Task: estimate the r²SCAN+rVV10 result for SrMgBi2 [I4/mmm].
Answer: Sr 4d projected DOS at the Fermi level (states/eV per Sr atom) 0.29, Bi 6s projected DOS at the Fermi level (states/eV per Bi atom) 0.007 and Bi 6p projected DOS at the Fermi level (states/eV per Bi atom) 0.25

Q: What does r²SCAN+U give for trigonal Ba₃Ta₂VO₉ [P-3m1, no. 164] (at 300 K)?
A: The 50% thermal conductivity accumulation frequency at 100 nm grain size is 99 cm⁻¹ and the 90% thermal conductivity accumulation frequency at 100 nm grain size is 325 cm⁻¹.